[DFT-HSE06] CdY2Li2Te5 in R3m: volume = 32.4 Å³/atom
[DFT-r2SCAN] OsW in Pnma: volume = 15.1 Å³/atom